Computed values

| formula | space group | method | total spin moment per formula unit [μB] |
|---|---|---|---|
| Li2SnN2 | P-3m1 | HSE06 | 0.00 |